Computed values

crystal	symmetry	method	result
CuLi5S3	Imm2	HSE	unit cell volume (18 atoms) 268.4 Å³
delta′-LiAl3	Pm-3m	CHGNet 0.3.0 (machine-learned potential)	unit cell volume (Z = 1) 65.27 Å³